DFT results

| Crystal | Space group | Functional | Remark | Total spin moment [μB/formula unit] |
|---|---|---|---|---|
| Ag5 Mn4 O10 | P1 | r2SCAN+U | - | 13.00 |
| Gd1 Ni1 Ru1 Si2 | I-4m2 | r2SCAN meta-GGA | another spin order may be lower | 7.25 |
| Au17 C18 Co1 Zr36 | Amm2 | r2SCAN meta-GGA | - | 0.00 |
| Mn1 Rh4 Ta3 | I4/mmm | HSE12s | another spin order may be lower | 4.42 |